Computed values

r2SCAN meta-GGA gives NaCu4S4 (space group P2/m) a unit-cell volume (9 atoms) of 167.3 Å³.

GGA-PBEsol predicts that Sr3Co2O4Cl2 (space group I4/mmm) has a volume of the conventional unit cell (Z = 2) of 336.0 Å³ and a volume per atom of 15.27 Å³.